We ran PBE on zinc-blende AlP in F-43m and found that its volume of the conventional unit cell is 167.0 Å³, its number of formula units Z is 4 and its volume per atom is 20.88 Å³.